Task: estimate the SG4 result for HgHBr (space group P1, No. 1).
Answer: computed lowest direct band-gap energy E_dir 1.742 eV

Task: estimate the HSE06 result for ScAsO3 (space group R3m, No. 160) (lattice parameters set to YAsO3 values).
Answer: computed lowest direct band-gap energy E_dir 5.100 eV

Q: What does PBEsol give for CsO2Cl (space group Cmcm, No. 63) (under biaxial strain of +1.5% in the (100) plane)?
A: The computed lowest direct band-gap energy E_dir is 2.631 eV.

Q: What does AM05 give for BaBi2Al2O7 (space group R32, No. 155) (under biaxial strain of -1.5% in the (0001) plane)?
A: The computed lowest direct band-gap energy E_dir is 3.182 eV.

Q: What does HSE12 give for InAl3BN5 (space group R3m)?
A: The computed lowest direct band-gap energy E_dir is 2.812 eV.

Task: estimate the r2SCANh result for Al3P2Sb (space group P-4m2, No. 115).
Answer: computed lowest direct band-gap energy E_dir 1.421 eV

Task: estimate the mBEEF result for Pb4SnSe3Te2 (space group R3m, No. 160).
Answer: computed lowest direct band-gap energy E_dir 0.590 eV

Q: What does r2SCAN+D3(BJ)-ATM give for AgLiSn2Br6 (space group R3, No. 146)?
A: The computed lowest direct band-gap energy E_dir is 3.096 eV.